DFT results

crystal  space group  case  theory  result
Rh3Ni5  I-4m2, #119  -  r²SCAN  formation energy relative to the convex hull 17 meV atom⁻¹; cohesive energy of the solid 4.93 eV/atom; D(E_F) 0.90 per eV per atom; bare Sommerfeld coefficient 16.96 mJ/(mol K²); density 10.39 g cm⁻³
Ni7Sn  P-6m2  -  r²SCAN  formation energy relative to the convex hull 85 meV atom⁻¹; cohesive energy of the solid 4.46 eV/atom; D(E_F) 1.19 per eV per atom; bare Sommerfeld coefficient 22.48 mJ/(mol K²); density 9.45 g cm⁻³; formation energy per atom including spin-orbit coupling 0.018 eV/atom
Pa2Rb3O5F2  I4/mmm, #139  -  r²SCAN  formation energy relative to the convex hull 45 meV atom⁻¹; cohesive energy of the solid 5.85 eV/atom; D(E_F) 0.88 per eV per atom; bare Sommerfeld coefficient 25.0 mJ/(mol K²); density 6.11 g cm⁻³; formation energy per atom including spin-orbit coupling -3.279 eV/atom
CsMnCl3·2H2O  Pcca, #54  -  r2SCAN+U  vibrational entropy S_vib at T = 50 K 45 J/(mol K); vibrational entropy S_vib at T = 100 K 110 J/(mol K); vibrational entropy S_vib at T = 200 K 211 J/(mol K); vibrational entropy S_vib at T = 298 K 284 J/(mol K); vibrational entropy S_vib at T = 600 K 428 J/(mol K); vibrational entropy S_vib at T = 1000 K 544 J/(mol K)
Sc8C3O4N  R-3m, #166  -  r²SCAN  formation energy relative to the convex hull 2 meV atom⁻¹; cohesive energy of the solid 6.77 eV/atom; D(E_F) 0.13 per eV per atom; bare Sommerfeld coefficient 4.8 mJ/(mol K²); density 4.19 g cm⁻³
Rh4NbTi5  P4/mmm, #123  -  r²SCAN  formation energy relative to the convex hull 50 meV atom⁻¹; cohesive energy of the solid 5.82 eV/atom; D(E_F) 0.95 per eV per atom; bare Sommerfeld coefficient 22.3 mJ/(mol K²); density 8.11 g cm⁻³
Ti5SeS3  Cm, #8  -  PBEsol+DMFT  electronic specific heat coefficient 21.402 mJ/(mol K²)
Zr4Hf3ScN8  R-3m, #166  -  r²SCAN  formation energy relative to the convex hull 31 meV atom⁻¹; cohesive energy of the solid 7.23 eV/atom; D(E_F) 0.31 per eV per atom; bare Sommerfeld coefficient 11.5 mJ/(mol K²); density 9.31 g cm⁻³; formation energy per atom including spin-orbit coupling -1.971 eV/atom
Zn2MgF6  P-31m, #162  -  r²SCAN  C_V at 50 K 27.0 J/(mol K); C_V at 100 K 83.7 J/(mol K); C_V at 200 K 160.2 J/(mol K); C_V at 298 K 190.8 J/(mol K); C_V at 600 K 215.1 J/(mol K); C_V at 1000 K 221.4 J/(mol K)
Cr2Hf2C3  C2/m  -  PBEsol+DMFT  electronic specific heat coefficient 13.125 mJ/(mol K²)
Ac3Ni2ScO9  P-3m1  -  r2SCAN+U  formation energy relative to the convex hull 25 meV atom⁻¹; D(E_F) 0.05 per eV per atom; bare Sommerfeld coefficient 1.8 mJ/(mol K²); density 8.79 g cm⁻³; formation energy per atom including spin-orbit coupling -2.927 eV/atom
Sn4In3MgBa2  P-4m2, #115  -  r²SCAN  formation energy relative to the convex hull 33 meV atom⁻¹; cohesive energy of the solid 3.06 eV/atom; D(E_F) 0.28 per eV per atom; bare Sommerfeld coefficient 6.6 mJ/(mol K²); density 5.95 g cm⁻³; formation energy per atom including spin-orbit coupling -0.463 eV/atom
La2ScRhPd2Sn3  Amm2  -  r²SCAN  formation energy relative to the convex hull 48 meV atom⁻¹; cohesive energy of the solid 4.84 eV/atom; D(E_F) 0.43 per eV per atom; bare Sommerfeld coefficient 9.00 mJ/(mol K²); density 8.19 g cm⁻³; formation energy per atom including spin-orbit coupling -0.919 eV/atom
Al5Co6Ti  Cmmm, #65  -  r²SCAN  formation energy relative to the convex hull 16 meV atom⁻¹; cohesive energy of the solid 4.79 eV/atom; D(E_F) 0.25 per eV per atom; bare Sommerfeld coefficient 7.1 mJ/(mol K²); density 6.35 g cm⁻³
SnAg2F7  C2/c, #15  -  r²SCAN  vibrational entropy S_vib at T = 50 K 36 J/(mol K); vibrational entropy S_vib at T = 100 K 97 J/(mol K); vibrational entropy S_vib at T = 200 K 205 J/(mol K); vibrational entropy S_vib at T = 298 K 287 J/(mol K); vibrational entropy S_vib at T = 600 K 448 J/(mol K); vibrational entropy S_vib at T = 1000 K 572 J/(mol K)
Cu5Co3Ca  P3m1, #156  -  PET-OMat, harmonic, at constant volume, on a structure that the potential relaxed and DFT didn't  harmonic heat capacity at 298 K by a learned potential 212.4 J/(mol K)
SnRh3  Pm-3m, #221  -  PBEsol+DMFT  electronic specific heat coefficient 10.056 mJ/(mol K²)
zeta-Ti4N3  -  -  r²SCAN  formation energy relative to the convex hull 21 meV atom⁻¹; cohesive energy of the solid 6.48 eV/atom; D(E_F) 0.50 per eV per atom; bare Sommerfeld coefficient 8.19 mJ/(mol K²); density 5.19 g cm⁻³
Co21V2B6  Fm-3m, #225  -  r²SCAN  formation energy relative to the convex hull 40 meV atom⁻¹; cohesive energy of the solid 5.19 eV/atom; D(E_F) 0.71 per eV per atom; bare Sommerfeld coefficient 48.4 mJ/(mol K²); density 8.37 g cm⁻³
CuZn5  Cm  -  r²SCAN  formation energy relative to the convex hull 5 meV atom⁻¹; cohesive energy of the solid 1.93 eV/atom; D(E_F) 0.18 per eV per atom; bare Sommerfeld coefficient 2.52 mJ/(mol K²); density 8.04 g cm⁻³
Ca6SbSe4  Cmcm, #63  -  r2SCAN+rVV10  formation energy relative to the convex hull 52 meV atom⁻¹; cohesive energy of the solid 4.38 eV/atom; D(E_F) 0.04 per eV per atom; bare Sommerfeld coefficient 0.9 mJ/(mol K²); density 3.67 g cm⁻³; formation energy per atom including spin-orbit coupling -1.937 eV/atom
Zr6Y2SrN9  C2/m, #12  element: Sr  r2SCAN, harmonic, at constant volume  C_V(298 K) from r2SCAN harmonic phonons 362 J/(mol K)
dinickel germanide (Ni2Ge)  P-1, #2  -  r²SCAN  formation energy relative to the convex hull 94 meV atom⁻¹; cohesive energy of the solid 4.56 eV/atom; D(E_F) 0.37 per eV per atom; bare Sommerfeld coefficient 2.61 mJ/(mol K²); density 9.04 g cm⁻³
Mo12SnPb3  Fm-3  -  PBEsol+DMFT  electronic specific heat coefficient 25.33 mJ/(mol K²)